{"formula": "CuCd₂GaTe₄", "sg": "No. 121", "xc": "r2SCAN+rVV10", "temperature derivative of thermal pressure in the a direction at room temperature [MPa/K]": 1.1, "compressive thermal stress along b per unit temperature rise in a fixed cell at room temperature [MPa/K]": 1.1, "∂Pc/∂T at constant strain at room temperature [MPa/K]": 1.1}
{"formula": "Li₄Ta₃NbO₁₂", "sg": "No. 146", "xc": "r2SCAN meta-GGA", "temperature derivative of thermal pressure in the a direction at room temperature [MPa/K]": 4.6, "compressive thermal stress along b per unit temperature rise in a fixed cell at room temperature [MPa/K]": 4.6, "∂Pc/∂T at constant strain at room temperature [MPa/K]": 3.2}
{"formula": "NiAs-type chromium(II) telluride", "xc": "r2SCAN meta-GGA", "temperature derivative of thermal pressure in the a direction at room temperature [MPa/K]": 2.9, "compressive thermal stress along b per unit temperature rise in a fixed cell at room temperature [MPa/K]": 2.9, "∂Pc/∂T at constant strain at room temperature [MPa/K]": 3.4}
{"formula": "scandium monotelluride", "sg": "No. 194", "xc": "r2SCAN meta-GGA", "temperature derivative of thermal pressure in the a direction at room temperature [MPa/K]": 2.7, "compressive thermal stress along b per unit temperature rise in a fixed cell at room temperature [MPa/K]": 2.7, "∂Pc/∂T at constant strain at room temperature [MPa/K]": 3.0}